Computed values

crystal & space group & functional & remark & result \\
\hline
Pb2LaNbO6 & Fm-3m & PBE & - & cell volume 656.3 Å³; number of formula units Z 4 \\
MnRh5 & Amm2 & r2SCAN & - & cell volume 164.6 Å³; number of formula units Z 2 \\
TiSeTe & P6$_3$mc, hexagonal & HSE06+D3(BJ) & - & cell volume (Z = 2) 138.8 Å³ \\
YPt7Sb2 & I4/mmm & r2SCAN & - & cell volume (20 atoms) 370.2 Å³ \\
δ′-LiAl3 & Pm-3m & PET-OMat-S (machine-learned potential) & - & cell volume 65.01 Å³; number of formula units Z 1; volume per atom 16.25 Å³ \\
MgAl$_2$Si$_2$ & P$\bar{3}$m1, trigonal & r2SCAN & - & cell volume (5 atoms) 95.00 Å³ \\
As$_2$OS$_2$ & Cmc2$_1$, orthorhombic & LDA & doubtful: it relaxed to a cell whose proportions differ from the given one's by over 8% & cell volume 350.4 Å³; number of formula units Z 4 \\
Mo$_2$Si & Fddd, orthorhombic & r2SCAN & - & cell volume 692.6 Å³; number of formula units Z 16 \\
LiAg$_3$C$_2$O$_6$ & P1, triclinic & SevenNet-0 (machine-learned potential) & - & cell volume (Z = 1) 156.7 Å³ \\
NiCuAl$_2$ & P4/mmm, tetragonal & PET-OMat-S (machine-learned potential) & - & cell volume (Z = 1) 50.31 Å³ \\
CsErZnTe3 & Cmcm & r2SCANh & - & cell volume (24 atoms) 871.9 Å³ \\
TiVGe2 & Pmm2 & PBE & - & cell volume (4 atoms) 61.61 Å³ \\
CrVF$_8$ & C2/m, monoclinic & r2SCAN+U+rVV10 & - & cell volume (20 atoms) 233.6 Å³; volume per atom 11.68 Å³ \\
Mg$_{13}$NbV$_6$F$_{40}$ & Pmmm, orthorhombic & r2SCAN+U & - & cell volume (Z = 1) 694.8 Å³ \\
InScN2 & Pna21 & PET-MAD-S 1.6 (machine-learned potential) & - & cell volume (16 atoms) 239.8 Å³ \\
Rb$_2$VI$_5$Br & I4mm, tetragonal & SevenNet-0 (machine-learned potential) & doubtful: it relaxed to a cell whose proportions differ from the given one's by over 8% & cell volume (Z = 2) 766.5 Å³ \\
Na$_2$PbI$_4$ & Imma, orthorhombic & BEEF-vdW & - & cell volume 1134 Å³; number of atoms in the cell 28 \\
Ba$_3$RhAg & P2$_1$/m, monoclinic & r2SCAN & - & cell volume (10 atoms) 399.3 Å³ \\
Pr$_8$CoV$_3$O$_{16}$(AsO$_4$)$_4$ & Cm, monoclinic & r2SCAN & - & cell volume 1406 Å³; number of formula units Z 2 \\
LuScPtB$_3$C$_3$Bi & R3, rhombohedral & r2SCAN & - & cell volume (hexagonal axes) 440.7 Å³; number of atoms in the cell 30 \\
DyIBr & P2$_1$/m, monoclinic & HSE06+D3(BJ) & - & cell volume (Z = 2) 216.8 Å³ \\
anatase TiO$_2$ & I4$_1$/amd, tetragonal & rigid-ion Morse (force field) & - & cell volume 137.0 Å³; number of formula units Z 4; volume per atom 11.41 Å³ \\
chalcopyrite CuAlS2 & I-42d & r2SCANh & - & cell volume 294.4 Å³; number of atoms in the cell 16 \\
MgZnAl$_4$O$_8$ & F$\bar{4}$3m, cubic & PET-OMAD-S (machine-learned potential) & - & cell volume (56 atoms) 532.3 Å³; volume per atom 9.505 Å³ \\